Simulation summary

Formula, Space group, Method, CBM effective mass [m₀]
tetragonal CdCu₂Se₄Si, "I4̄, No. 82", r²SCAN, 0.13